Computed values

Compound	Space group	Theory	Result
CoAgSb2	P-3m1	DFT (PBEsol)	cell volume 77.84 Å³; number of atoms in the cell 4; volume per atom 19.46 Å³
CdInGaTe4	I-4	DFT (PBEsol)	unit cell volume 457.1 Å³; number of formula units Z 2